Computed values

[DFT-r2SCAN] Np1 O4 Sr2 [Pbam, #55]: effective valence band density of states (300 K) = 4.2e+20 per cm³, separation of the two highest valence bands in the VBM spin channel = 0.00 eV, magnitude of the VBM offset between spin channels = 2.38 eV
[r²SCAN+U+rVV10] Br8 Na6 Ti1 [R3̄m, #166]: effective valence band density of states (300 K) = 6.7e+20 per cm³, separation of the two highest valence bands in the VBM spin channel = 0.00 eV, magnitude of the VBM offset between spin channels = 2.36 eV
[DFT-r2SCAN] Na2 Se4 Ti1 U1 [P2/m, #10]: effective valence band density of states (300 K) = 5.3e+20 per cm³, separation of the two highest valence bands in the VBM spin channel = 0.00 eV, magnitude of the VBM offset between spin channels = 1.55 eV
[r²SCAN+U] PbMnO(BO3) [Pnma]: effective valence band density of states (300 K) = 2.4e+19 per cm³, separation of the two highest valence bands in the VBM spin channel = 0.64 eV, magnitude of the VBM offset between spin channels = 1.43 eV
[DFT-r2SCAN] K1 O8 P2 Pu1 [C2/m, #12]: effective valence band density of states (300 K) = 1.8e+20 per cm³, separation of the two highest valence bands in the VBM spin channel = 0.05 eV, magnitude of the VBM offset between spin channels = 0.15 eV
[DFT-r2SCAN] Ni1 O12 Pu3 Tl2 [C2/m, #12]: effective valence band density of states (300 K) = 1.1e+20 per cm³, separation of the two highest valence bands in the VBM spin channel = 0.43 eV, magnitude of the VBM offset between spin channels = 0.35 eV
[r²SCAN+rVV10] Br2 F1 U1 [R3m, #160]: effective valence band density of states (300 K) = 1.6e+21 per cm³, separation of the two highest valence bands in the VBM spin channel = 0.16 eV
[DFT-r2SCAN] In2 O6 Pu1 [P4₂/mnm, #136]: effective valence band density of states (300 K) = 5.2e+20 per cm³, separation of the two highest valence bands in the VBM spin channel = 0.00 eV, magnitude of the VBM offset between spin channels = 0.77 eV
[r²SCAN+U] Cs2 F12 Li1 V3 [R3̄, #148]: effective valence band density of states (300 K) = 7.5e+20 per cm³, separation of the two highest valence bands in the VBM spin channel = 0.01 eV
[DFT-r2SCAN] Cl1 F2 Pu1 [Cmcm, #63]: effective valence band density of states (300 K) = 1.5e+21 per cm³, separation of the two highest valence bands in the VBM spin channel = 0.00 eV, magnitude of the VBM offset between spin channels = 2.70 eV
[r²SCAN+rVV10] Ga1 I6 Pa1 [C2/m, #12]: effective valence band density of states (300 K) = 5.1e+19 per cm³, ΔE(VB1–VB2) = 0.72 eV
[r²SCAN+U] GdCrO4 [I4122]: effective valence band density of states (300 K) = 6.3e+20 per cm³, separation of the two highest valence bands in the VBM spin channel = 0.00 eV, magnitude of the VBM offset between spin channels = 2.14 eV